First-principles data

cubic Au3ZrTe4 in No. 215 by r2SCAN+rVV10 => average Bader charge of Au -0.45 e, average Bader charge of Zr 1.74 e, average Bader charge of Te -0.10 e
orthorhombic RbGdSiS4 in No. 62 by r2SCAN+rVV10 => average Bader charge of Rb 0.85 e, average Bader charge of Gd 1.96 e, average Bader charge of Si 2.72 e, average Bader charge of S -1.38 e
orthorhombic Sc2HfNi4Si4 in No. 71 by r²SCAN => average Bader charge of Sc 1.57 e, average Bader charge of Hf 1.61 e, average Bader charge of Ni -0.59 e, average Bader charge of Si -0.60 e
rhombohedral Sc4Ni2RhCu in No. 166 by r²SCAN => average Bader charge of Sc 1.51 e, average Bader charge of Ni -1.42 e, average Bader charge of Rh -1.91 e, average Bader charge of Cu -1.30 e
tetragonal SrScS2F in No. 123 by r²SCAN => average Bader charge of Sr 1.60 e, average Bader charge of Sc 2.00 e, average Bader charge of S -1.39 e, average Bader charge of F -0.82 e
monoclinic Fe2Se3 in No. 12 by r²SCAN => average Bader charge of Fe 1.07 e, average Bader charge of Se -0.72 e
Ba2CdP2 in Cmc21 by r2SCAN+rVV10 => average Bader charge of Ba 1.31 e, average Bader charge of Cd 0.37 e, average Bader charge of P -1.50 e
rhombohedral W7Cr in No. 166 by r²SCAN => average Bader charge of W -0.06 e, average Bader charge of Cr 0.39 e
triclinic C10H8N4O2 in No. 2 by r2SCAN+rVV10 => average Bader charge of C 0.29 e, average Bader charge of H 0.10 e, average Bader charge of O -0.53 e, average Bader charge of N -0.66 e
trigonal RbTlHfBr6 in No. 163 by r2SCAN+rVV10 => average Bader charge of Rb 0.86 e, average Bader charge of Tl 0.72 e, average Bader charge of Hf 2.33 e, average Bader charge of Br -0.65 e
tetragonal NbV2Ir3 in No. 123 by r²SCAN => average Bader charge of Nb 1.15 e, average Bader charge of V 1.25 e, average Bader charge of Ir -1.22 e
orthorhombic CsAuThSe3 in No. 63 by r2SCAN+rVV10 => average Bader charge of Cs 0.80 e, average Bader charge of Au -0.20 e, average Bader charge of Th 2.22 e, average Bader charge of Se -0.94 e
orthorhombic U3Fe2Si7 in No. 65 by r²SCAN => average Bader charge of U 1.39 e, average Bader charge of Fe -0.82 e, average Bader charge of Si -0.36 e
orthorhombic MgGaRhO4 in No. 74 by r²SCAN => average Bader charge of Mg 1.76 e, average Bader charge of Ga 1.92 e, average Bader charge of Rh 1.34 e, average Bader charge of O -1.26 e
monoclinic Ca2ScIr7P3 in No. 8 by r²SCAN => average Bader charge of Ca 1.40 e, average Bader charge of Sc 1.68 e, average Bader charge of Ir -0.56 e, average Bader charge of P -0.18 e
cubic HgTl in No. 221 by r²SCAN => average Bader charge of Hg -0.24 e, average Bader charge of Tl 0.24 e